{"compound": "tetragonal GeScSbSe4", "space_group": "I-4m2", "method": "rev-vdW-DF2", "cell volume (14 atoms) [Å³]": 358.8}
{"compound": "tetragonal Pd5ZnSe", "space_group": "P4/mmm", "method": "PBEsol", "cell volume [Å³]": 106.7, "number of atoms in the cell": 7}
{"compound": "laitakarite (Bi4Se3)", "space_group": "R-3m", "method": "GFN1-xTB (tight binding)", "cell volume (hexagonal axes, 21 atoms) [Å³]": 576.7}
{"compound": "Ba2LaSbO6", "space_group": "Fm-3m", "method": "r2SCAN+D3(BJ)", "cell volume (40 atoms) [Å³]": 645.3}
{"compound": "tetragonal Ti2ON", "space_group": "I4_1/amd", "method": "r2SCAN", "cell volume (16 atoms) [Å³]": 154.1, "volume per atom [Å³]": 9.630}
{"compound": "K2NiSnSe4", "space_group": "I4/mcm", "method": "r2SCAN", "cell volume (32 atoms) [Å³]": 876.2, "volume per atom [Å³]": 27.38}
{"compound": "tetragonal ordered Ta0.5Nb0.5C", "space_group": "P4/mmm", "method": "LDA", "cell volume (4 atoms) [Å³]": 43.38, "volume per atom [Å³]": 10.84}
{"compound": "NiCuAl2", "space_group": "P4/mmm", "method": "HSE06", "cell volume (Z = 1) [Å³]": 49.58}
{"compound": "zinc-blende CdTe", "space_group": "F-43m", "method": "PET-MAD-S 1.6 (machine-learned potential)", "cell volume (8 atoms) [Å³]": 281.6, "volume per atom [Å³]": 35.20}
{"compound": "cubic PbMn7O12", "method": "r2SCAN+U", "cell volume (Z = 2) [Å³]": 413.2}
{"compound": "Pt2PdGa", "space_group": "P4/mmm", "method": "PET-OMat-S (machine-learned potential)", "cell volume [Å³]": 60.89, "number of formula units Z": 1}
{"compound": "monoclinic Ta4Mo2C5", "space_group": "C2", "method": "r2SCAN", "cell volume (Z = 2) [Å³]": 259.2, "volume per atom [Å³]": 11.78}